Simulation summary

r2SCAN predicts that Sc2AgNaO4 in P63/mmc has a unit cell volume of 203.0 Å³, a number of atoms in the cell of 16 and a volume per atom of 12.69 Å³. r2SCAN gives testibiopalladite (PdSbTe) a unit cell volume (Z = 4) of 288.7 Å³. MACE-MPA-0 (machine-learned potential) gives Ta5Nb in P-3m1 a unit cell volume of 109.7 Å³ and a number of formula units Z of 1. r2SCAN gives NiPt2Co2Fe5 in P4mm a unit cell volume (10 atoms) of 124.8 Å³ and a volume per atom of 12.48 Å³. vdW-DF-cx gives BiF3 in Imm2 a unit cell volume of 115.6 Å³, a number of atoms in the cell of 8 and a volume per atom of 14.45 Å³. r2SCAN predicts that tetragonal barium titanate has a unit cell volume (5 atoms) of 64.90 Å³ and a volume per atom of 12.98 Å³. r2SCAN gives pyrochlore gadolinium titanate a unit cell volume of 1053 Å³ and a number of formula units Z of 8. r2SCAN+rVV10 predicts that I-copper tungsten sulfide in I-42m has a unit cell volume (Z = 2) of 294.3 Å³. vdW-DF3-opt2 predicts that TaZrSr2O6 in Fm-3m has a unit cell volume of 548.4 Å³, a number of atoms in the cell of 40 and a volume per atom of 13.71 Å³. PBEsol predicts that ZnAg2Sc in P4mm has a unit cell volume of 68.97 Å³ and a number of atoms in the cell of 4. r2SCAN+rVV10 gives Ni3Mg2Ba in P4/mmm a unit cell volume of 103.2 Å³ and a number of formula units Z of 1. r2SCAN gives PtZrLa in P4/nmm a unit cell volume of 155.6 Å³ and a number of atoms in the cell of 6. r2SCAN0 gives HfY2MgO6 in R-3 a unit cell volume (hexagonal axes, 30 atoms) of 366.9 Å³. SevenNet-0 (machine-learned potential) predicts that In4PAs3 in Cm has a unit cell volume of 458.7 Å³ and a number of atoms in the cell of 16. optB86b-vdW gives rhombohedral arsenic telluride a unit cell volume (hexagonal axes) of 421.9 Å³ and a number of formula units Z of 3. PBEsol gives SrBa3Ge2S8 in Pm a unit cell volume of 366.8 Å³ and a number of atoms in the cell of 14. PBEsol predicts that HfTiSi2 in R-3m has a unit cell volume (hexagonal axes) of 205.7 Å³ and a number of atoms in the cell of 12. HSE06+D3 gives Hf2S3Te in C2/m a unit cell volume of 595.1 Å³ and a number of atoms in the cell of 24. r2SCAN predicts that ZrCs2As2 in Ibam has a unit cell volume of 814.2 Å³ and a number of formula units Z of 4. PBEsol gives CuIr4 in I4/m a unit cell volume (Z = 2) of 136.1 Å³. PET-OMAD-S+D3(BJ) (machine-learned potential) predicts that Be2SSe in P-4m2 has a unit cell volume of 60.10 Å³ and a number of formula units Z of 1. PET-OMat-S (machine-learned potential) gives Hf5C2N3 in I4/mmm a unit cell volume of 240.4 Å³ and a number of formula units Z of 2. r2SCAN+rVV10 gives cesium tetraiodoaluminate in I-42m a unit cell volume of 599.6 Å³ and a number of formula units Z of 2. r2SCAN+rVV10 gives LaCu2Sb2O4Te2 in I4/mmm a unit cell volume of 398.0 Å³ and a number of atoms in the cell of 22. r2SCAN+rVV10 gives TiBeN2 in P-3m1 a unit cell volume (Z = 2) of 76.24 Å³ and a volume per atom of 9.530 Å³. MACE-MPA-0 (machine-learned potential) predicts that Hf3TiN4 in R-3m has a unit cell volume (hexagonal axes) of 268.2 Å³ and a number of formula units Z of 3. PBEsol predicts that PbBrI in P-62m has a unit cell volume (9 atoms) of 279.0 Å³. r2SCAN+rVV10 predicts that Tl4GeI6 in P4/mnc has a unit cell volume of 812.5 Å³ and a number of atoms in the cell of 22. r2SCAN+rVV10 predicts that La2PCl2 in P-3m1 has a unit cell volume of 143.1 Å³, a number of atoms in the cell of 5 and a volume per atom of 28.61 Å³. PBEsol, at 300 K with vibrations, on the crystal relaxed again in that predicts that zircon-type lutetium phosphate has a unit cell volume of 276.5 Å³, a number of formula units Z of 4 and a volume per atom of 11.52 Å³. MACE-MPA-0 (machine-learned potential) predicts that CuCeOSe in P4/nmm has a unit cell volume (8 atoms) of 140.4 Å³. r2SCAN predicts that YRh4B in P6/mmm has a unit cell volume (Z = 2) of 180.0 Å³.